Na4Ni(P2O7)F2 (No. 74) by r²SCAN+U => valence-band separation Ev1 − Ev2 within the VBM spin channel 0.15 eV
Ca2FeO3 (No. 164) by r²SCAN+rVV10 => largest on-site spin moment 3.612 μ_B